Simulation summary

Task: estimate the DFT (PBEsol) result for Sc3Cu4 (I4/mmm, tetragonal) (remark: other calculations of this phase find no net moment).
Answer: net magnetic moment 0.62 μB/formula unit

Q: What does r2SCAN meta-GGA give for Bi25O38 (P1, triclinic)?
A: The net magnetic moment is 1.00 μB/formula unit.

Q: What does r2SCAN+rVV10 give for SrZnPF (P4/nmm)?
A: The net magnetic moment is 0.00 μB/formula unit.

Task: estimate the r2SCAN+rVV10 result for Cr2OCl2 (C2/m, monoclinic).
Answer: net magnetic moment 0.00 μB/formula unit

Q: What does r2SCAN meta-GGA give for Ni3Ir (Pmmn, orthorhombic)?
A: The net magnetic moment is 3.42 μB/formula unit.

Q: What does r2SCAN meta-GGA give for kagome LuMn6Sn6 (remark: other calculations of this phase find no net moment)?
A: The net magnetic moment is 17.48 μB/formula unit.

Task: estimate the r2SCAN meta-GGA result for Mo3Pt3Co2 (Pmm2, orthorhombic) (remark: another spin order may be lower).
Answer: net magnetic moment 3.50 μB/formula unit

Task: estimate the DFT (PBEsol) result for fluorite-type chromium(II) hydride (remark: not the ground state).
Answer: net magnetic moment 0.69 μB/formula unit

Task: estimate the r2SCAN+U result for CaFeP2O7 (P-1, triclinic).
Answer: net magnetic moment 0.00 μB/formula unit

Q: What does r2SCAN meta-GGA give for Ba3ZrTi2O9 (P-3m1, trigonal)?
A: The net magnetic moment is 0.00 μB/formula unit.

Task: estimate the HSE06 hybrid DFT result for YBiTeO6 (P2_12_12_1, orthorhombic).
Answer: net magnetic moment 0.00 μB/formula unit

Q: What does DFT (PBEsol) give for Ta13W6Pb (I4/mmm, tetragonal)?
A: The net magnetic moment is 0.00 μB/formula unit.

Q: What does r2SCAN meta-GGA give for FeAuZn (P4/nmm)?
A: The net magnetic moment is 0.00 μB/formula unit.

Q: What does r2SCAN meta-GGA give for Ho3TlN (Pm-3m, cubic) (remark: 4f moments left out)?
A: The net magnetic moment is 0.00 μB/formula unit.

Q: What does DFT (PBEsol) give for FeIr7 (Fm-3m, cubic) (remark: not the ground state)?
A: The net magnetic moment is 3.35 μB/formula unit.

Q: What does r2SCAN meta-GGA give for 2H delafossite copper indium oxide?
A: The net magnetic moment is 0.00 μB/formula unit.

Q: What does DFT (PBE) give for Ta2Co (Pnma)?
A: The net magnetic moment is 0.00 μB/formula unit.

Task: estimate the r2SCAN meta-GGA result for Zn4NiSe5 (P1, triclinic).
Answer: net magnetic moment 0.00 μB/formula unit

Task: estimate the MGGAC result for Cs4CrSe4 (I-42m, tetragonal) (remark: another spin order may be lower).
Answer: net magnetic moment 2.01 μB/formula unit

Task: estimate the r2SCAN meta-GGA result for AlB2-type magnesium diboride (P6/mmm, hexagonal).
Answer: net magnetic moment 0.00 μB/formula unit

Q: What does PBE+U give for Na2LiCoF6 (P21/c)?
A: The net magnetic moment is 0.00 μB/formula unit.

Q: What does r2SCAN meta-GGA give for Pb2In3Br7 (Cmc21)?
A: The net magnetic moment is 0.00 μB/formula unit.

Task: estimate the PBE+U result for YCrTeO6 (P-31c, trigonal) (remark: other calculations of this phase find no net moment).
Answer: net magnetic moment 3.00 μB/formula unit

Task: estimate the r2SCAN+rVV10 result for Sr2Ca2As2O (I4/mmm, tetragonal).
Answer: net magnetic moment 0.00 μB/formula unit

Q: What does DFT (PBEsol) give for Fe2Mn (P-3m1, trigonal) (remark: not the ground state; doubtful)?
A: The net magnetic moment is 1.09 μB/formula unit.

Task: estimate the r2SCAN+rVV10 result for KCeThTe6 (Amm2).
Answer: net magnetic moment 0.00 μB/formula unit

Q: What does r2SCAN meta-GGA give for Sc6SeS5 (C2/m, monoclinic)?
A: The net magnetic moment is 0.00 μB/formula unit.

Q: What does r2SCAN meta-GGA give for KIr(PO4)2 (C2/m, monoclinic)?
A: The net magnetic moment is 0.00 μB/formula unit.

Q: What does r2SCAN meta-GGA give for Co3Rh (Pm-3m, cubic)?
A: The net magnetic moment is 6.9 μB/formula unit.

Q: What does r2SCAN meta-GGA give for ScHfZr4Ge4 (P4/m, tetragonal)?
A: The net magnetic moment is 0.87 μB/formula unit.

Q: What does rev-vdW-DF2 give for ThSnTe4 (Cmc2_1, orthorhombic)?
A: The net magnetic moment is 0.00 μB/formula unit.

Q: What does r2SCAN meta-GGA give for Cu7Sn4ReSe4S8 (P1)?
A: The net magnetic moment is 0.00 μB/formula unit.